| Crystal | Symmetry | Case | Theory | Result |
|---|---|---|---|---|
| CoIn<sub>2</sub> | I4/mcm | - | DFT (LDA) | density of states within about 0.2 eV of the Fermi level 0.740 states/eV per atom |
| NbCu2Pt | P4/mmm | on the lattice of NbRu2Pt | rev-vdW-DF2 | density of states within about 0.2 eV of the Fermi level 1.460 states/eV per atom; mean Fermi velocity 2.414 10⁵ m/s |